Calculated properties

AcMgZn<sub>2</sub>In [I-4m2]; DFT (r2SCAN); field gradient Vzz (Ac): 15.2 ×10²¹ V/m²; field gradient's asymmetry (Ac): 0.00; field gradient Vzz (Mg): -0.97 ×10²¹ V/m²; field gradient's asymmetry (Mg): 0.00; quadrupole coupling size (Mg): 4.69 MHz; highest NQR line (Mg): 1.41 MHz